{"compound": "tetragonal ordered Ta0.5Nb0.5Mo", "space_group": "P4/mmm", "method": "r²SCAN", "colour CIELAB (L*)": 77, "colour CIELAB (a*)": 3, "colour CIELAB (b*)": -1, "colour CIELAB (C*)": 3}
{"compound": "tetragonal Ba4P2O(001) slab", "space_group": "I4/mmm", "system": "top layer Ba, then P", "method": "r2SCAN+rVV10", "surface energy [J/m²]": 0.54}
{"compound": "chalcopyrite ZnSiP2", "space_group": "I-42d", "system": "native Si interstitial, growth conditions giving the lowest defect formation energy", "method": "r2SCAN with HSE06 band edges", "formation energy with Fermi level in mid gap [eV]": 4.34}
{"compound": "CdGeAsP", "space_group": "I212121", "method": "r²SCAN", "shear modulus [GPa]": 34.7, "Young's modulus [GPa]": 88.8, "Poisson ratio": 0.28, "density [g/cm³]": 5.07, "hydrostatic bulk modulus [GPa]": 67.2, "universal anisotropy index": 0.67}
{"compound": "orthorhombic BaAg2SnS4", "space_group": "I222", "system": "using the r²SCAN-relaxed structure", "method": "an optimally tuned hybrid with spin-orbit coupling", "calculated least direct gap [eV]": 2.36}
{"compound": "hexagonal CaInGe", "space_group": "P6_3/mmc", "method": "HSE", "volume [Å³ per atom]": 24.4}
{"compound": "Zr6CoIn2", "space_group": "P-62m", "method": "r²SCAN", "elastic constant (C11) [GPa]": 172, "elastic constant (C12) [GPa]": 75.8, "elastic constant (C13) [GPa]": 69.4, "elastic constant (C33) [GPa]": 173, "elastic constant (C44) [GPa]": 54.5}
{"compound": "monoclinic Tl2OsBr4F2", "space_group": "C2/m", "method": "HSE", "calculated least direct gap [eV]": 2.06}
{"compound": "rhombohedral HfCu4Be", "space_group": "R3m", "method": "r²SCAN", "states at Fermi level with spin-orbit coupling [per eV per atom]": 0.07, "cohesive energy with spin-orbit coupling [eV/atom]": 4.42}
{"compound": "triclinic (N2H6)(C2O2N8)", "space_group": "P-1", "method": "r2SCAN+rVV10", "electrons per atom (filled shells, C 2p)": 2.1, "band centre from the valence band top (filled shells, C 2p) [eV]": -5.53, "electrons per atom (filled shells, H 1s)": 0.5, "band centre from the valence band top (filled shells, H 1s) [eV]": -8.10, "electrons per atom (filled shells, O 2p)": 4.6, "band centre from the valence band top (filled shells, O 2p) [eV]": -3.19}
{"compound": "orthorhombic CsLaCdS3", "space_group": "Cmcm", "method": "G0W0 with spin-orbit coupling", "calculated band gap [eV]": 4.06}
{"compound": "hexagonal LuAuSi", "space_group": "P-6m2", "method": "HSE06 with spin–orbit coupling", "undoped conductivity over relaxation time (a, 300 K) [×10¹⁸ per Ω m s]": 98, "undoped conductivity over relaxation time (a, 600 K) [×10¹⁸ per Ω m s]": 100, "undoped conductivity over relaxation time (a, 900 K) [×10¹⁸ per Ω m s]": 100, "undoped conductivity over relaxation time (c, 300 K) [×10¹⁸ per Ω m s]": 59, "undoped conductivity over relaxation time (c, 600 K) [×10¹⁸ per Ω m s]": 60, "undoped conductivity over relaxation time (c, 900 K) [×10¹⁸ per Ω m s]": 62}
{"compound": "orthorhombic Ba2YCu2CoO7(611) slab", "space_group": "Ima2", "method": "r²SCAN", "surface energy [J/m²]": 0.93}
{"compound": "wurtzite InSb", "system": "uniaxially strained by +1.5% along [0001]", "method": "r²SCAN", "energy relative to the unstrained cell [meV/atom]": 1.875, "uniaxial stress, positive in tension [GPa]": 1.127}
{"compound": "triclinic C9H16O4", "space_group": "P-1", "method": "r2SCAN+rVV10", "bulk modulus [GPa]": 15}
{"compound": "MnGaNbO6", "space_group": "P42nm", "method": "r2SCAN+U", "largest spin moment within a sphere [μB]": 2.61, "best other order less best altermagnet [meV per magnetic atom]": -7.2}
{"compound": "hexagonal SrHfCu4Al2", "space_group": "P-6m2", "method": "GGA-PBEsol", "lowest optical phonon at the zone centre (negative if imaginary) [cm⁻¹]": 77.48, "resistivity from phonons at 300 K (in the basal plane) [μΩ cm]": 18.62, "resistivity from phonons at 300 K (along c) [μΩ cm]": 105.6, "electron-phonon coupling constant λ": 0.326, "electrons' mean free path at 300 K [nm]": 6.871}
{"compound": "monoclinic Na4Ag3Br8", "space_group": "C2/m", "method": "HSE", "calculated band gap [eV]": 0.00}
{"compound": "rhombohedral MoCu2", "space_group": "R-3m", "method": "PET-MAD-S 1.6 (machine-learned potential)", "formation energy [eV per atom]": 0.33}
{"compound": "tetragonal V3P", "space_group": "I-4", "method": "r²SCAN", "nearest neighbours (V–V) [Å]": 2.31, "nearest neighbours (V–P) [Å]": 2.36}
{"compound": "Sb4Te", "space_group": "P21/m", "method": "rev-vdW-DF2", "density [g/cm³]": 6.53, "states at Fermi level [per eV per atom]": 0.34}
{"compound": "trigonal LiLaPd2Ge2", "space_group": "P-3m1", "method": "r²SCAN", "volume [Å³ per atom]": 18.7}
{"compound": "monoclinic Cs3AlO3", "space_group": "P2_1/c", "method": "HSE", "calculated least direct gap [eV]": 3.77, "calculated band gap with spin-orbit coupling [eV]": 3.77}
{"compound": "orthorhombic NaCuNpTe3", "space_group": "Cmcm", "method": "r2SCAN+rVV10", "hole mass (along a) [m_e]": 0.71, "hole mass (along c) [m_e]": 2.9, "hole mass (along b) [m_e]": 8.9}